DFT-HSE06 run on Y2CrN in R-3m, +3% biaxial strain in the (0001) plane, other dimensions held finished: lowest optical-branch frequency at the BZ center (negative for an imaginary mode) = 68.54 1/cm
DFT-r2SCAN run on V3MoFe2 in P4/mmm finished: average V Bader charge = 0.74 e, average Mo Bader charge = -0.69 e, average Fe Bader charge = -0.76 e
DFT-r2SCAN run on Ca3In2Sn4 in C2/m finished: second-order elastic constant C11 = 52.3 GPa, second-order elastic constant C12 = 42.6 GPa, second-order elastic constant C13 = 24.2 GPa, second-order elastic constant C22 = 83.7 GPa, second-order elastic constant C23 = 20.4 GPa, second-order elastic constant C33 = 69.1 GPa
DFT-r2SCAN run on Rb2GdF5 in Pnma finished: magnetic moment = 0.88 μB/atom